a (0001)-oriented hexagonal Ru2NiBa3O9 surface [P63/mmc] (terminated by a half-occupied layer of Ni, with BaO3 beneath) was studied in r²SCAN+U, where its surface energy per unit area equals 1.03 J/m².
tetragonal CuTlK2Cl5 [P4/mmm] was studied in r²SCAN+U+rVV10, where its shortest Cu–Cl bond length equals 2.31 angstrom, its shortest Tl–Cl bond length equals 2.92 angstrom and its shortest K–Cl bond length equals 3.24 angstrom.